Computed values

1. C₁₅H₁₂BrNO (space group P2₁, No. 4): r²SCAN+rVV10 stiffness matrix element C44 11.6 GPa, stiffness matrix element C55 5.5 GPa, stiffness matrix element C66 3.1 GPa, stiffness matrix element C15 -0.9 GPa, stiffness matrix element C25 -1.4 GPa, stiffness matrix element C35 -0.6 GPa
2. Y3Pd4 (space group R-3): r²SCAN stiffness matrix element C15 -3.8 GPa
3. LaZnC (space group C2/m): r²SCAN stiffness matrix element C46 2.2 GPa
4. ZrBaSi₂O₇ (space group C2, No. 5): r²SCAN stiffness matrix element C46 25.6 GPa
5. low-temperature clinopyroxene VLiSi₂O₆: r²SCAN+U stiffness matrix element C46 14.6 GPa
6. CaAgScS3 (space group P21/m): r²SCAN stiffness matrix element C46 0.8 GPa
7. Ca8AuSb5 (space group I-4): r²SCAN+rVV10 stiffness matrix element C16 -0.5 GPa
8. magnesium dimolybdate (MgMo₂O₇) (space group P2₁/c, No. 14): r²SCAN stiffness matrix element C46 -7.8 GPa
9. HgScC₂O₆ (space group P1̄, No. 2): r²SCAN stiffness matrix element C45 1.3 GPa, stiffness matrix element C46 3.4 GPa, stiffness matrix element C56 -6.7 GPa
10. Ti₃B₄ (space group Immm, No. 71): r²SCAN stiffness matrix element C44 219 GPa, stiffness matrix element C55 236 GPa, stiffness matrix element C66 251 GPa
11. Au₄Sr₃Si₂ (space group C2/m, No. 12): r²SCAN stiffness matrix element C46 1.1 GPa
12. Ta₉Rh₂S₆ (space group P6̄2m, No. 189): r²SCAN stiffness matrix element C11 195 GPa, stiffness matrix element C12 113 GPa, stiffness matrix element C13 102 GPa, stiffness matrix element C33 212 GPa, stiffness matrix element C44 67.0 GPa
13. SnFeMgF₆ (space group C2, No. 5): r²SCAN+U stiffness matrix element C11 106 GPa, stiffness matrix element C12 55.9 GPa, stiffness matrix element C13 50.6 GPa, stiffness matrix element C22 89.3 GPa, stiffness matrix element C23 46.8 GPa, stiffness matrix element C33 67.4 GPa
14. C₁₄H₁₇ClN₂ (space group P1̄, No. 2): r²SCAN+rVV10 stiffness matrix element C11 22.9 GPa, stiffness matrix element C12 12.4 GPa, stiffness matrix element C13 7.9 GPa, stiffness matrix element C22 19.7 GPa, stiffness matrix element C23 6.7 GPa, stiffness matrix element C33 30.6 GPa
15. Al₂Ni₆Y₃ (space group Im3̄m, No. 229): r²SCAN stiffness matrix element C11 165 GPa, stiffness matrix element C12 82.4 GPa, stiffness matrix element C44 70.2 GPa
16. Ga₂TeSe₂ (space group Cc, No. 9): r²SCAN+rVV10 stiffness matrix element C11 59.7 GPa, stiffness matrix element C12 16.7 GPa, stiffness matrix element C13 14.0 GPa, stiffness matrix element C22 46.6 GPa, stiffness matrix element C23 20.3 GPa, stiffness matrix element C33 88.7 GPa